Simulation summary

## niobium nickel germanide (Nb<sub>2</sub>NiGe) (P2<sub>1</sub>/m)
r2SCAN meta-GGA results
electrons per atom (filled shells, Ge 4p): 3.0
band centre from the Fermi level (filled shells, Ge 4p): -3.60 eV